LiNO2·H2O (P2_1/c) by r2SCAN with spin–orbit coupling -> spin-splitting energy ΔE (VB) 0.00 meV, k-linear spin-splitting coefficient of the valence band 0.00 eV Å, conduction-band spin splitting 0.00 meV, spin-splitting strength α in the conduction band 0.00 eV Å
C10H11N3OS (P-1) by r2SCAN with spin–orbit coupling -> spin-splitting energy ΔE (VB) 0.00 meV, k-linear spin-splitting coefficient of the valence band 0.00 eV Å, conduction-band spin splitting 0.00 meV, spin-splitting strength α in the conduction band 0.00 eV Å
astatine iodide (Cmcm) by r2SCAN with spin–orbit coupling -> spin-splitting energy ΔE (VB) 0.00 meV, k-linear spin-splitting coefficient of the valence band 0.00 eV Å, conduction-band spin splitting 0.00 meV, spin-splitting strength α in the conduction band 0.00 eV Å
C4H6N4O7 (P-1) by r2SCAN with spin–orbit coupling -> spin-splitting energy ΔE (VB) 0.00 meV, k-linear spin-splitting coefficient of the valence band 0.00 eV Å, conduction-band spin splitting 0.00 meV, spin-splitting strength α in the conduction band 0.00 eV Å